compound; space group; functional; result
TaNb11; Immm; r2SCAN; "cell volume V (24 atoms) 432.7 Å³; volume per atom 18.03 Å³"
Y2VO5; Pnma; HSE06; unit cell volume (Z = 4) 420.8 Å³
Hg2SnSiP4; C2; r2SCAN; "unit cell volume 371.7 Å³; number of atoms in the cell 16; volume per atom 23.23 Å³"
Fe6Ni2C; Fm-3m; r2SCAN; unit cell volume (Z = 4) 393.5 Å³
Li3Zn; P63/mmc; r2SCAN+SOC; "unit cell volume 132.9 Å³; number of formula units Z 2"
V2W3Mo2; C2/m; r2SCAN; "unit-cell volume 210.7 Å³; number of formula units Z 2; volume per atom 15.05 Å³"
Na3Al3(PO4)4; P21/c; r2SCAN; "unit-cell volume 614.1 Å³; number of formula units Z 2"
InScO3; R-3; LDA; "cell volume V (hexagonal axes, 30 atoms) 352.0 Å³; volume per atom 11.73 Å³"
Ga4P3As; I-42m; GFN1-xTB (tight binding); "unit-cell volume 365.0 Å³; number of atoms in the cell 16; volume per atom 22.81 Å³"
Zr2Pd3Ag; P4mm; MACE-MPA-0 (machine-learned potential); "conventional cell volume 109.0 Å³; number of formula units Z 1"
Ca2PtO4; Imma; r2SCAN; "volume of the conventional unit cell (Z = 4) 394.1 Å³; volume per atom 14.08 Å³"
La2Sb; I4/mmm; PBEsol; "unit-cell volume (Z = 4) 375.8 Å³; volume per atom 31.32 Å³"
Cu2CdSnS2Se2; Fmm2; PET-MAD-S 1.6 (machine-learned potential); cell volume (Z = 4) 730.9 Å³
Mg4CdO5; Immm; PBEsol; "unit cell volume 204.4 Å³; number of formula units Z 2; volume per atom 10.22 Å³"
Mg2Cd3S5; R3m; AM05; "unit-cell volume (hexagonal axes) 731.8 Å³; number of atoms in the cell 30; volume per atom 24.39 Å³"
Rb2NaTiOF5; I4mm; PBEsol; "unit cell volume 303.6 Å³; number of atoms in the cell 20"